| compound | method | remark | vibrational entropy at 300 K [k_B per atom] | zero-point energy [meV/atom] |
|---|---|---|---|---|
| 42.7ZnO·16.7Al₂O₃·16.7In₂O₃·24ZrO₂ glass | r2SCAN+rVV10 | a learned potential made the glass | 2.41 | 68.6 |